DFT results

When LiNCO in R3m is calculated with r2SCAN (remark: without LO-TO splitting), the highest zone-center phonon is 2290 cm⁻¹.

We ran r²SCAN+rVV10 on ordered MgTe$_{0.75}$S$_{0.25}$ in P-4m2 and found that its density is 3.51 g/cm³, its energy above competing phases is 46 meV/atom and its cohesive energy is 3.38 eV/atom.

We ran BEEF-vdW on Hf$_{3}$Ni$_{3}$Ge$_{2}$Si in P-62m (fixed Hf$_{3}$Ti$_{3}$Ge$_{2}$Si cell) and found that its density of states within about 0.2 eV of the Fermi level is 0.418 states/eV per atom.

When Sr$_{2}$MnTe$_{2}$F$_{2}$ in P-4m2 is calculated with r²SCAN+rVV10, the largest spin moment on one atom is 4.408 μB.

When Lu$_{3}$CuGeS$_{7}$ in P6$_{3}$ (at 10 GPa) is calculated with PBEsol, the volume is 17 Å³ per atom.

We ran r2SCAN on TaRhIrPt in Pmmm and found that its states at the Fermi level is 0.61 per eV per atom.

We ran r2SCAN on Tl$_{3}$NpF$_{7}$ in Cm and found that its formation energy is -2.9 eV per atom.

When C$_{12}$H$_{18}$Dy$_{2}$N$_{2}$NiO$_{20}$ in P-1 is calculated with r²SCAN+U+rVV10, the elastic constant (C45) is -0.4 GPa, the elastic constant (C46) is 0.5 GPa and the elastic constant (C56) is 1.8 GPa.